Computed values

Q: What does r2SCAN+rVV10 give for Sr5CaS6 (space group No. 12) (at 600 K)?
A: The lattice contribution to the thermal conductivity parallel to a is 3.7 W/m·K, the κ_L along b is 3.6 W/m·K and the κ_L,c is 3.8 W/m·K.